DFT results

With r2SCAN meta-GGA, we obtain for LaAu5Ge2 in Immm a product of resistivity and electron mean free path along the least favourable axis of 20.0 ×10⁻¹⁶ Ω m².

Calculations on Hf3VP4 in P3m1 with r2SCAN+SOC yield a V orbital moment for magnetization along the a axis of -0.018 μB.